DFT results

LaTi2Ni [P4/mmm], on the lattice of LaSc2Ni by r2SCAN → lowest zone-center optical phonon frequency (negative if imaginary) -55.87 cm⁻¹
AuNb₂C [R3̄m, #166], +1% biaxial strain parallel to (101̄0) by PBEsol → lowest zone-center optical phonon frequency (negative if imaginary) 74.01 cm⁻¹
LiScSe₂ [R3m, #160] by r2SCAN → lowest zone-center optical phonon frequency (negative if imaginary) 100.1 cm⁻¹, average high-frequency dielectric constant 6.173, long-wavelength refractive index n∞ averaged over polarisation directions 2.485, refractive index difference ne − no -0.497
Li4OCl2 [I4/mmm] by r2SCAN → lowest zone-center optical phonon frequency (negative if imaginary) 125.0 cm⁻¹, average high-frequency dielectric constant 2.871, long-wavelength refractive index n∞ averaged over polarisation directions 1.694, refractive index difference ne − no -0.004